Al₃SbAs₂ (P3̄m1); OFR2; unit-cell volume 118.5 Å³; number of formula units Z 1
CoFe₈ (I4/mmm); r²SCAN; unit-cell volume (18 atoms) 178.5 Å³
Ti4MoC5 (P63/mmc); r²SCAN; unit-cell volume 202.2 Å³; number of atoms in the cell 20; volume per atom 10.11 Å³
Nb₆CoRh (Pm3̄); r²SCAN; unit-cell volume (Z = 1) 132.9 Å³
Bi4S4Br2ICl (Fmm2); rVV10 (remark: doubtful: it relaxed to a cell whose proportions differ from the given one's by over 8%); unit-cell volume 1531 Å³; number of atoms in the cell 48; volume per atom 31.89 Å³
BaCuZn₂ (R3m); AM05; unit-cell volume (hexagonal axes, 12 atoms) 271.7 Å³; volume per atom 22.64 Å³
LuAl (Pm3̄m); r2SCAN+SOC; unit-cell volume (2 atoms) 42.40 Å³; volume per atom 21.20 Å³
IrPt₂Cu (Pmmm); PET-OMat-S (machine-learned potential); unit-cell volume 57.96 Å³; number of atoms in the cell 4
NbBr5 (P-1); GGA-PBEsol; unit-cell volume (12 atoms) 379.9 Å³
BaLaNbO₅ (P2₁/c); r2SCAN+rVV10; unit-cell volume 452.8 Å³; number of formula units Z 4
NaCl-type rubidium iodide; rev-vdW-DF2; unit-cell volume (8 atoms) 392.0 Å³
Sr₃InP₃ (Pnma); r²SCAN; unit-cell volume 777.6 Å³; number of atoms in the cell 28
RbAu₂PTe₄ (I222); HISS+SOC; unit-cell volume (Z = 2) 577.8 Å³
In₄GaAs₅ (Imm2); r²SCAN; unit-cell volume 545.6 Å³; number of atoms in the cell 20
Li₃Si (Pm3̄m); GGA-PBEsol; unit-cell volume 59.92 Å³; number of atoms in the cell 4
Si₃O₄(OH)₄ (C2); r2SCAN+rVV10; unit-cell volume 335.4 Å³; number of atoms in the cell 30; volume per atom 11.18 Å³